Simulation summary

KFeVS3 (P21/m); r²SCAN; electron effective mass for density of states calculations 7.6 mₑ; NC (300 K) 5.3e+20 per cm³; energy separation to the next conduction band of the same spin 0.00 eV; effective mass of a hole (m*h) 2.2 mₑ; effective hole mass for density of states calculations 3.6 mₑ; NV (300 K) 1.7e+20 per cm³
CaRuB4 (Pbam); r²SCAN; mean Bader atomic volume of calcium 10.8 Å3; mean Bader atomic volume of ruthenium 14.2 Å3; mean Bader atomic volume of boron 8.9 Å3
AgLuSn (P-62m); r²SCAN; Fermi-level density of states 0.13 per eV per atom
ScNi4Pt (F-43m); r²SCAN; mean Bader effective charge QB of Sc 1.65 e; mean Bader effective charge QB of Ni -0.18 e; mean Bader effective charge QB of Pt -0.93 e
La3Ni (Pnma); r²SCAN; rate of change of the top mode's frequency with pressure 4.5 cm-1/GPa; mode gamma of the highest-energy phonon 0.80; minimum phonon Gruneisen parameter with a low-frequency cutoff of 50 cm-1 -1.1; bulk modulus 23 GPa
Na3LiTi2Si4O14·2H2O (C2/c); r²SCAN; nearest-neighbour bond length d(H–O) 0.97 Å; nearest-neighbour bond length d(Si–O) 1.59 Å; nearest-neighbour bond length d(Ti–O) 1.82 Å; nearest-neighbour bond length d(Li–O) 2.00 Å; nearest-neighbour bond length d(Na–O) 2.32 Å
Mn4RuTa (F-43m); r²SCAN; computed Eg 0.0 eV
CuRh3 (I4/mmm), (213) face; r²SCAN; work function Φ 4.9 eV
Pd2ZnAl (P4/mmm); r²SCAN; n(Pd 4d) per atom summed over filled states 9.5; occupied Pd 4d band centre relative to EF -3.77 eV; n(Zn 3d) per atom summed over filled states 10; occupied Zn 3d band centre relative to EF -7.61 eV; n(Al 3p) per atom summed over filled states 2.3; occupied Al 3p band centre relative to EF -4.23 eV
SeTeZn2 (Cm), F_Se center, 2a (0.18, 0, 0.05); HSE; E(+/-) - E_VBM 1.47 eV; E_CBM - E(+/-) 0.63 eV
LiMgSeI (R3m); r²SCAN+rVV10 shifted to the HSE06 gap; n∞ 1.97; clamped-ion dielectric permittivity ε(∞) 3.87; refractive index at a wavelength of 589 nm 2.03; long-wavelength Δn 0.011; birefringence (λ = 589 nm) 0.014; V-number 21
CdCo2Sc3 (P4/mmm); r²SCAN+SOC; orbital contribution to the Co magnetic moment with spins oriented along the c axis 0.043 Bohr magnetons; Co orbital moment for magnetization along the a axis 0.043 Bohr magnetons
Fe3Rh2 (P4/mmm); r²SCAN+SOC; spin-only magnetisation 2.05 T; vs measured: Fe0.6Rh0.4 (alloy): saturation moment per atom 2.26 μB (0 K)
S3Sb4Se3 (Pmc21); r²SCAN+rVV10; incompressibility 30 GPa
Co5MgZn7 (Imm2); r²SCAN; computed Eg 0.0 eV
C (Fd-3m), As migration by the vacancy mechanism, diamond-cubic, on C's site, paired with a vacancy of C, charge -1; HSE (remark: r2SCAN's barrier changed by -0.77 eV from the smaller supercell to the larger, so it may not be converged in the cell's size); three-dimensional migration energy 8.65 eV; highest transition state energy for dopant hopping 8.65 eV